DFT results

PBEsol gives FePtSb6 in No. 12 a unit-cell volume (32 atoms) of 772.6 Å³.